{"formula": "K2LaP2S7", "sg": "P21/c", "xc": "r2SCAN+rVV10", "cell volume (48 atoms) [Å³]": 1222}
{"formula": "barium trititanate", "sg": "C2/c", "xc": "r2SCAN meta-GGA", "cell volume [Å³]": 1076, "number of formula units Z": 8, "volume per atom [Å³]": 12.23}
{"formula": "half-Heusler LuNiSb", "xc": "r2SCAN meta-GGA", "cell volume (Z = 4) [Å³]": 241.2, "volume per atom [Å³]": 20.10}
{"formula": "TiFeNiZn", "sg": "F-43m", "xc": "r2SCAN meta-GGA", "cell volume [Å³]": 193.6, "number of formula units Z": 4}
{"formula": "Cs3BaPb2Po(CO3)2F3", "sg": "P3m1", "xc": "r2SCAN meta-GGA", "cell volume (18 atoms) [Å³]": 401.8}
{"formula": "LuScFeNi6", "sg": "R-3m", "xc": "r2SCAN meta-GGA", "cell volume (hexagonal axes, Z = 6) [Å³]": 717.1}
{"formula": "BaMgZn", "sg": "Pnma", "xc": "DFT (PBE)", "cell volume (Z = 4) [Å³]": 368.9, "volume per atom [Å³]": 30.74}
{"formula": "ScZrSnN", "sg": "P-3m1", "xc": "HSE12+SOC", "cell volume (Z = 2) [Å³]": 135.0}